Computed values

compound	space group	functional	result
double perovskite Sr<sub>2</sub>HoSbO<sub>6</sub>	-	r²SCAN	√⟨u²⟩ per Cartesian component for Sr at 298 K 0.085 angstrom; √⟨u²⟩ per Cartesian component for Ho at 298 K 0.059 angstrom; √⟨u²⟩ per Cartesian component for Sb at 298 K 0.051 angstrom; √⟨u²⟩ per Cartesian component for O at 298 K 0.089 angstrom
L21 Fe<sub>2</sub>VGa	-	r²SCAN	√⟨u²⟩ per Cartesian component for Fe at 298 K 0.065 angstrom; √⟨u²⟩ per Cartesian component for V at 298 K 0.063 angstrom; √⟨u²⟩ per Cartesian component for Ga at 298 K 0.067 angstrom
LaZrF7	P21	r²SCAN	√⟨u²⟩ per Cartesian component for La at 298 K 0.085 angstrom; √⟨u²⟩ per Cartesian component for Zr at 298 K 0.085 angstrom; √⟨u²⟩ per Cartesian component for F at 298 K 0.157 angstrom
Rb<sub>3</sub>Ru<sub>2</sub>Cl<sub>9</sub>	P6<sub>3</sub>/mmc, hexagonal	r2SCAN+rVV10	√⟨u²⟩ per Cartesian component for Rb at 298 K 0.159 angstrom; √⟨u²⟩ per Cartesian component for Ru at 298 K 0.110 angstrom; √⟨u²⟩ per Cartesian component for Cl at 298 K 0.142 angstrom